Within r²SCAN, NiAs-type IrSb is found to have a unit cell volume of 78.13 Å³, a number of atoms in the cell of 4 and a volume per atom of 19.53 Å³. Within r²SCAN, GaCuLaGe (#63) is found to have a volume of the unit cell of 320.0 Å³ and a number of formula units Z of 4.